Computed values

Cd2Sn3O8 [C2/m] / r2SCAN / cell volume (26 atoms) 353.3 Å³
PtReS3Se [P3m1] / PBE+D3(BJ) / cell volume 108.9 Å³ / number of atoms in the cell 6 / volume per atom 18.15 Å³
CuSr2O2F [R-3m] / r2SCAN / cell volume (hexagonal axes, 18 atoms) 329.0 Å³
CsBrCl2 [R-3m] / TPSS / cell volume (hexagonal axes) 449.5 Å³ / number of formula units Z 3